First-principles data

Compound; Symmetry; System; Method; Remark; Result
In₃UBr₇; P1; -; r²SCAN+U; -; "energy above the convex hull 70 meV/atom; mass per unit volume 4.82 g cm⁻³"
GaCrF₃; P-1; -; r²SCAN + spin-orbit coupling; -; "magnetic anisotropy constant K 0.55 MJ/m³; anisotropy energy E_ani 0.25 meV per magnetic atom"
IrSbS4; C2/m; -; r²SCAN + spin-orbit coupling; The undoped crystal's own electrons and holes change the coefficient by 10 μV/K or more up to 10¹⁸ per cm³ at 900 K, and the second set's often at heavier doping and lower temperature too. Those values hang on the gap, and on giving electrons and holes the same relaxation time. r2SCAN usually makes a gap too narrow. HSE06 gives these bands a gap of 1.78 eV; "intrinsic σ/τ along the most conductive axis at 600 K 0.00021 ×10¹⁸ per Ω m s; intrinsic σ/τ along the most conductive axis at 900 K 0.020 ×10¹⁸ per Ω m s; relaxation-time-normalized conductivity at 600 K (undoped, second-highest principal value) 0.00011 ×10¹⁸ per Ω m s; relaxation-time-normalized conductivity at 900 K (undoped, second-highest principal value) 0.0095 ×10¹⁸ per Ω m s; undoped σ/τ along the least conducting axis at 600 K 4.8e-05 ×10¹⁸ per Ω m s; undoped σ/τ along the least conducting axis at 900 K 0.0043 ×10¹⁸ per Ω m s"
DyPSe3S; P-1; interstitial H; hybrid DFT (HSE06); 4f levels left out; "transition level (+1/-1) above E_v 1.61 eV; transition level (+1/-1) below E_c 0.52 eV"
a-ZrO₂; -; carbon on the oxygen site (C_O), site average, E_F − E_V = 0, references: C (graphite), O₂ (molecule); DFT (r2SCAN); "the same calculation in HSE06 failed its lab check; a learned potential made the glass"; "formation energy of the +2 charge state 3.41 eV; formation energy of the +1 charge state 5.61 eV; formation energy of the 0 charge state 7.98 eV; formation energy of the -1 charge state 10.49 eV; formation energy of the -2 charge state 12.74 eV"
Ti₄In₃; P6/mmm; -; DFT (r2SCAN); -; "absorption cross section per particle volume (C_abs/V) for a small sphere immersed in water, 400 to 700 nm 18 μm²/μm³; absorption cross section per particle volume (C_abs/V) for a small sphere immersed in water, 700 to 1350 nm 6.0 μm²/μm³"
SrAuAs; P-6m2; ε_biax = -1.2% in the (0001) plane; DFT (PBEsol); -; atomic volume 24.0 Å^3/atom
TiPd₁₂Au₃; P4/mmm; -; DFT (r2SCAN); metallic, and in good metals electrons carry most of the heat; "K/μ 3.54; longitudinal sound velocity 4.37 km s⁻¹; transverse sound velocity 1.98 km s⁻¹; mean sound speed 2.23 km s⁻¹; Debye characteristic temperature 267 K; minimum lattice thermal conductivity 0.75 W/(m·K)"